Computed values

tetragonal GdAu$_2$Ge$_2$ (space group I4/mmm, tetragonal) was studied in r2SCAN, where its unit cell volume (Z = 2) equals 199.6 Å³.
Within r2SCAN, monoclinic CaCCl (space group C2/m, monoclinic) is found to have a unit cell volume (12 atoms) of 267.6 Å³.
Within r2SCAN, orthorhombic Ta$_3$Ni$_4$IrPt$_2$ (space group Pmmn, orthorhombic) is found to have a cell volume V (Z = 2) of 278.4 Å³.
Within r2SCAN+rVV10, tetragonal Cu$_2$MgSnTe$_4$ (space group I$\bar{4}$2m, tetragonal) is found to have a unit cell volume (16 atoms) of 472.3 Å³.
InSiS3 (space group C2/m) was studied in HSE06+D3 (remark: doubtful: it relaxed to a cell whose proportions differ from the given one's by over 8%), where its conventional cell volume (20 atoms) equals 457.0 Å³.
monoclinic C$_{16}$H$_{12}$S$_2$ (space group P2$_1$, monoclinic) was studied in HSE06+D3, where its unit cell volume equals 636.2 Å³ and its number of formula units Z equals 2.
Within r2SCAN, orthorhombic Be$_2$Al$_2$O$_5$ (space group Cmc2$_1$, orthorhombic) is found to have a unit-cell volume of 337.0 Å³ and a number of atoms in the cell of 36.
triclinic K$_3$InO$_3$ (space group P$\bar{1}$, triclinic) was studied in r2SCAN, where its conventional cell volume equals 284.6 Å³ and its number of atoms in the cell equals 14.